First-principles data

RuRh₂MgO₆ [R3] by DFT-r2SCAN → electron mass (in the ab plane) 3.5 m_e, electron mass (along c) 2.1 m_e
MnO₂ [I4/m] by r2SCAN+U → electron mass (in the ab plane) 2.7 m_e, electron mass (along c) 1.4 m_e